We ran r2SCAN on monoclinic ordered Ta0.25Nb0.75As0.5P0.5 (space group C2) ((001)-plane biaxial strain: +1.5%) and found that its a-axis lattice constant is 4.870 Å, its length of lattice vector b is 11.78 Å, its lattice parameter c is 4.768 Å, its crystallographic density D_x is 8.153 g/cc, its average nearest-neighbor distance is 2.564 Å and its shortest P nearest-neighbour distance is 2.547 Å. We ran HSE06 on a silicon vacancy defect (Vac(Si)) in zircon-type hafnium(IV) silicate (remark: v_Si(-4) may not be converged; v_Si can rearrange into a lower defect) and found that its net spin magnetic moment m_s at defect charge -4 is 0 Bohr magnetons. When orthorhombic Co2Mn3O8 (space group Pmn21) is calculated with Boltzmann equation in r2SCAN+U, the wave-like tunneling fraction of the lattice thermal conductivity at 300 K from the Boltzmann transport equation with r2SCAN+U is 1.67 % and the mean relative phonon linewidth at 300 K (BTE, r2SCAN+U) is 0.81 %. We ran r2SCAN+rVV10 on triclinic C22H29BO4 (space group P1) and found that its conduction-band effective mass is 4.60 m₀. We ran r2SCAN on orthorhombic FeCoGe4 (space group Cmmm) and found that its calculated band gap is 0.00 eV. We ran r2SCAN on hexagonal Y3Mg3Ag2 (space group P-62m) and found that its unscreened plasma energy of the conduction electrons is 3.71 eV, its minimum Drude plasma frequency over polarization directions is 3.41 eV, its lowest plasmon energy is 11.27 eV, its plasmonic figure of merit −ε′/ε″ at 633 nm is 0.49, its solar absorptance α_s (opaque) is 34 % and its visible light transmission (VLT) through a 10 nm film is 37 %. We ran r2SCAN on tetragonal Ti4PdAl (space group P4/mmm) and found that its λ at the reflectance dip is 410 nm and its reflectance at the dip is 45 %. When monoclinic Y3CoPd (space group P21/m) is calculated with r2SCAN, the mean atomic volume is 24.1 A^3/atom.